Simulation summary

[r2SCAN meta-GGA] Pt2InBi2 (space group P2_1/m): L* = 81, CIELAB a* = -1, yellowness (b*) = 6, chroma (C*_ab) = 6
[r2SCAN meta-GGA] LaRuPtGe2 (space group P4/nmm): L* = 76, CIELAB a* = 1, yellowness (b*) = 4, chroma (C*_ab) = 4